Calculated properties

formula & space group & method & energy above the convex hull [meV atom⁻¹] & atomization energy per atom [eV per atom] & ρ [g cm⁻³] \\
\hline
Ag$_2$BaMgO$_8$V$_2$ & P-3 & r²SCAN & 0.0 & 5.32 & 5.32 \\